Calculated properties

Ag2O6TeZn2 (C2/m, No. 12); r2SCAN meta-GGA; vibrational entropy S_vib at T = 50 K 34 J/(mol K); vibrational entropy S_vib at T = 100 K 89 J/(mol K); vibrational entropy S_vib at T = 200 K 187 J/(mol K); vibrational entropy S_vib at T = 298 K 267 J/(mol K); vibrational entropy S_vib at T = 600 K 436 J/(mol K); vibrational entropy S_vib at T = 1000 K 570 J/(mol K)